DFT results

compound & symmetry & case & method & defect formation energy of the +1 charge state for E_F at the valence band edge [eV] & defect formation energy of the 0 charge state for E_F at the valence band edge [eV] \\
\hline
TiFeIrAl & F-43m & interstitial H, in the growth that favours it most & r2SCAN with HSE06 band edges & 0.99 & 2.61 \\